Simulation summary

Within DFT-r2SCAN, orthorhombic Ta₃Sn (space group Cmmm, orthorhombic) is found to have a volume of the unit cell (Z = 2) of 148.2 Å³ and a volume per atom of 18.53 Å³.
hexagonal K₆Ta₃Nb₃O₁₂(BO₃)₄ (space group P-62m, hexagonal) was studied in DFT-r2SCAN, where its volume of the unit cell (40 atoms) equals 525.2 Å³.
Within SevenNet-l3i5+D3(BJ) (machine-learned potential), GeO2 (space group C2/c) is found to have a volume of the unit cell (Z = 8) of 364.3 Å³.
trigonal Ag₂HfP₂ (space group P-3m1, trigonal) was studied in DFT-HSE06, where its volume of the unit cell (5 atoms) equals 92.11 Å³.
trigonal TiOTe (space group P3m1, trigonal) was studied in PBE+rVV10L, where its volume of the unit cell equals 56.72 Å³ and its number of atoms in the cell equals 3.
Within rev-vdW-DF2, NbReS4 (space group R3m) is found to have a volume of the unit cell (hexagonal axes, 18 atoms) of 323.3 Å³.
Nb2GeSe2 (space group R-3m) was studied in rev-vdW-DF2, where its volume of the unit cell (hexagonal axes, 15 atoms) equals 309.0 Å³.
Within r2SCAN+rVV10, triclinic In₅BiSe (space group P-1, triclinic) is found to have a volume of the unit cell (28 atoms) of 766.6 Å³ and a volume per atom of 27.38 Å³.
cubic LiCu₂O₄ (space group Fd-3m, cubic) was studied in DFT-r2SCAN, where its volume of the unit cell (56 atoms) equals 542.6 Å³ and its volume per atom equals 9.690 Å³.
tetragonal W₃Mo₅ (space group P4/mmm, tetragonal) was studied in DFT-PBEsol, where its volume of the unit cell equals 123.6 Å³ and its number of formula units Z equals 1.
Within DFT (LDA), rhombohedral Ni₃Pb₂S₂ (space group R-3m, rhombohedral) is found to have a volume of the unit cell (hexagonal axes, 21 atoms) of 351.4 Å³ and a volume per atom of 16.73 Å³.
Within r2SCAN+rVV10, triclinic HgIn₆Te₄ (space group P-1, triclinic) is found to have a volume of the unit cell (11 atoms) of 334.7 Å³ and a volume per atom of 30.43 Å³.